Q: What does r²SCAN+rVV10 give for 1T-Gd2CCl2 (P-3m1)?
A: The elongation of the Wulff shape is 1, the flatness of the equilibrium crystal habit is 5.9, the largest {hkl} Wulff area fraction is 73 %, the mean surface energy of the equilibrium morphology is 0.28 J m⁻², the E<sub>f</sub> of a 5 nm nanoparticle is -1.683 eV/atom and the sphericity of the Wulff shape is 0.58.

Task: estimate the r²SCAN+rVV10 result for LiCa2Cu2 (Cmmm).
Answer: elongation of the Wulff shape 1.05, flatness of the equilibrium crystal habit 1.4, largest {hkl} Wulff area fraction 28 %, mean surface energy of the equilibrium morphology 0.73 J m⁻², E<sub>f</sub> of a 5 nm nanoparticle 0.098 eV/atom and sphericity of the Wulff shape 0.92